| formula | symmetry | method | result |
|---|---|---|---|
| Mn5Pt3Ni2 | P4/mmm | GGA-PBEsol | unit cell volume 133.7 Å³; number of formula units Z 1; volume per atom 13.37 Å³ |
| NbMoNi$_{4}$Si$_{6}$ | Pm | r²SCAN | conventional cell volume (Z = 1) 165.9 Å³ |
| CsNiO2 | C2/m | r2SCAN+U | unit cell volume 350.6 Å³; number of atoms in the cell 16 |
| AlBP$_{2}$ | P-6m2 | PBE+D3(BJ) | volume of the unit cell 246.9 Å³; number of formula units Z 4 |
| MgPtBi | F-43m | r²SCAN | volume of the conventional unit cell (Z = 4) 270.1 Å³ |
| YRuCoB$_{2}$ | I-4m2 | GGA-PBEsol | unit-cell volume (10 atoms) 127.7 Å³ |
| ZnNi5 | Cmmm | GGA-PBEsol | unit cell volume (Z = 2) 128.4 Å³ |
| W$_{6}$SiAs | Pm-3 | HSEsol | unit cell volume (8 atoms) 117.7 Å³ |
| Hf$_{2}$SnS$_{6}$ | C2/m | SevenNet-l3i5+D3(BJ) (machine-learned potential) | conventional cell volume 393.8 Å³; number of atoms in the cell 18; volume per atom 21.88 Å³ |
| V$_{3}$Co$_{20}$B$_{6}$ | Fm-3m | GGA-PBE | cell volume V (Z = 4) 1124 Å³; volume per atom 9.690 Å³ |
| SiGe | P3m1 | GFN1-xTB (tight binding) | unit cell volume 184.6 Å³; number of formula units Z 4 |
| CuPt-ordered InGaP2 | R3m | GGA-PBEsol | cell volume (hexagonal axes) 272.1 Å³; number of formula units Z 3 |
| NiNbAl$_{2}$ | P4/mmm | LDA | cell volume V 55.40 Å³; number of formula units Z 1; volume per atom 13.85 Å³ |
| SiSn | Cm | GFN1-xTB (tight binding) | unit cell volume (20 atoms) 541.0 Å³ |
| K$_{2}$SrMnV$_{2}$O$_{8}$ | P-3m1 | r²SCAN | unit cell volume 199.2 Å³; number of formula units Z 1 |
| HfPdZn$_{2}$ | F-43m | GGA-PBEsol | unit cell volume (Z = 4) 247.7 Å³; volume per atom 15.48 Å³ |
| monoclinic Ba$_{2}$BiSbO$_{6}$ | - | r²SCAN | volume of the conventional unit cell 314.6 Å³; number of atoms in the cell 20 |
| rock-salt VN | Fm-3m | GFN1-xTB (tight binding) | conventional cell volume (Z = 4) 66.43 Å³; volume per atom 8.304 Å³ |
| SnPo | F-43m | SCAN+rVV10 | unit cell volume (Z = 4) 364.1 Å³ |
| KTl4Np3O12 | I4/mmm | r2SCAN+U | unit-cell volume (Z = 2) 673.6 Å³; volume per atom 16.84 Å³ |
| Nb$_{3}$MnCo$_{4}$B$_{2}$ | P4/mbm | r²SCAN | volume of the unit cell (20 atoms) 232.4 Å³ |
| Y$_{7}$Ni$_{2}$Se$_{2}$ | Imm2 | PET-OMat-S (machine-learned potential) | volume of the unit cell 540.5 Å³; number of atoms in the cell 22 |
| K$_{2}$SrSn$_{4}$ | Cmc2$_{1}$ | r²SCAN | cell volume 1062 Å³; number of atoms in the cell 28; volume per atom 37.93 Å³ |
| CaZnGe | P63/mmc | PET-OMAD-S (machine-learned potential) | unit cell volume (6 atoms) 125.6 Å³ |
| IrAsTe | Pmn2$_{1}$ | SCAN+rVV10 | conventional cell volume (6 atoms) 119.8 Å³ |
| Ba3SiSe5 | I4/mcm | SCAN | cell volume 1094 Å³; number of atoms in the cell 36; volume per atom 30.38 Å³ |
| AuGa$_{5}$ | P-62m | MS-B86bl | cell volume V (6 atoms) 107.3 Å³; volume per atom 17.88 Å³ |
| MgTaPd$_{6}$ | P4/mmm | HSE | cell volume V 121.6 Å³; number of formula units Z 1 |
| AlMoN$_{2}$ | P-3m1 | optB86b-vdW | unit cell volume 36.89 Å³; number of formula units Z 1 |
| SrAl$_{2}$TiO$_{6}$ | P4/mmm | MACE-MPA-0 (machine-learned potential) | cell volume V (10 atoms) 101.3 Å³ |
| RbSrNbS$_{4}$ | P2$_{1}$/m | r2SCAN+rVV10 | conventional cell volume (Z = 2) 409.6 Å³ |
| NiLi6 | C2/m | PET-OMat-S (machine-learned potential) | unit cell volume 220.7 Å³; number of atoms in the cell 14 |